First-principles data

With r2SCAN, we obtain for orthorhombic Y₃Zn₃Ge (#44) a ρλ product along the least favorable axis of 141 ×10⁻¹⁶ Ω m².

With r2SCAN+U, we obtain for Na5Fe3F14 (P21/c) a second-order elastic constant C11 of 87.0 GPa, a second-order elastic constant C12 of 10.4 GPa, a second-order elastic constant C13 of 29.3 GPa, a second-order elastic constant C22 of 90.2 GPa, a second-order elastic constant C23 of 32.4 GPa and a second-order elastic constant C33 of 66.9 GPa.

Calculations on monoclinic CaLa₂YSe₄ (#10) with r2SCAN+rVV10 yield an average Bader charge of Ca of 1.43 e, an average Bader charge of La of 1.50 e, an average Bader charge of Y of 1.78 e and an average Bader charge of Se of -1.55 e.

With r2SCAN+rVV10, we obtain for monoclinic C₁₀H₁₀Cl₂N₂O₈ (#14) a VB1–VB2 splitting of 0.00 eV.

Calculations on TaVO4 (Cmmm) with HSE06 yield a high-frequency relative permittivity of 5.09, a refractive index n of 2.26, a n_max − n_min of 0.303, a reflectance R (hν < E_g) of 0.149 and an electronic polarisability of 9.19 Å³ per formula unit.

Calculations on rhombohedral Sc₂MgTiB₄N₂ (#160) (spin-orbit: if heavy) with r2SCAN yield a r2SCAN electron-phonon resistivity at room temperature in the lowest-resistivity direction, including any SOC correction of 27.06 uOhm cm, a resistivity anisotropy ρ_max/ρ_min (r2SCAN, with any spin-orbit correction) of 3.14, a Ziman resistivity ρ_e-ph at T = 77 K (r²SCAN plus SOC correction, if any) of 1.30 uOhm cm, a relative temperature coefficient of the electron-phonon resistivity, d(ln ρ)/dT, at room temperature of 0.529 % per K, a τ_Drude (300 K, r2SCAN, SOC-corrected where applicable) of 12.1 fs and a plasma energy ħω_p calculated with r2SCAN, including any SOC shift of 3.40 eV.

With r2SCAN, we obtain for orthorhombic CaCu₃Ga₅ (#63) a ⟨V_Bader⟩(Ca) of 15.6 Å³, a ⟨V_Bader⟩(Cu) of 17.0 Å³ and a ⟨V_Bader⟩(Ga) of 17.4 Å³.

With r2SCAN with spin–orbit coupling, we obtain for p-type transport in monoclinic Ga(SO₄)F (#15) a maximum PF/τ at room temperature of 8.0 ×10¹⁰ W/(m K² s), a maximum PF/τ at 600 K of 17 ×10¹⁰ W/(m K² s) and a maximum PF/τ at 900 K of 21 ×10¹⁰ W/(m K² s).

Calculations on orthorhombic Y₄GaCTe (#63) with r2SCAN yield a 4d orbital population per Y atom (occupied states) of 2.0, a 4s orbital population per Ga atom (occupied states) of 1.2, a band center ε_4s − E_F of occupied Ga states of -6.20 eV, a 4p orbital population per Ga atom (occupied states) of 2.7, a band center ε_4p − E_F of occupied Ga states of -1.48 eV and a 2p orbital population per C atom (occupied states) of 3.3.

Calculations on triclinic GaSe₂ (#1) (T/K = 300) with r2SCAN+rVV10 yield a κ_ph of 4.0 W/(m K), a κ_L (isotopically pure) of 4.1 W/(m K), a lattice thermal conductivity including grain-boundary scattering (100 nm grains) of 2.7 W/(m K), a lattice thermal diffusivity α_L of 2.5 mm²/s, a volumetric heat capacity at constant volume of 1.58 MJ/(m³ K) and a heat-capacity-weighted anharmonic linewidth (% of frequency) of 1.2.

With r2SCAN, we obtain for tetragonal Mg₂HfPt₃ (#123) an electronic density of states near the Fermi level (within about 0.2 eV) of 0.346 states/eV per atom, an orientationally averaged unscreened plasma frequency of 5.754 eV, a basal-plane Drude plasma energy ħω_p of 6.663 eV, a c-axis Drude plasma frequency of 3.245 eV, a directionally averaged resistivity–mean free path product of 12.67 10⁻¹⁶ Ω m² and a resistivity–mean free path product in the basal plane of 9.521 10⁻¹⁶ Ω m².

Calculations on trigonal SrPtWO₆ (#149) (T/K = 300) with r2SCAN yield a κ_ph of 4.8 W/(m K), a κ_L (isotopically pure) of 4.8 W/(m K), a lattice thermal conductivity including grain-boundary scattering (100 nm grains) of 3.4 W/(m K), a lattice thermal diffusivity α_L of 2.2 mm²/s, a volumetric heat capacity at constant volume of 2.22 MJ/(m³ K) and a heat-capacity-weighted anharmonic linewidth (% of frequency) of 1.5.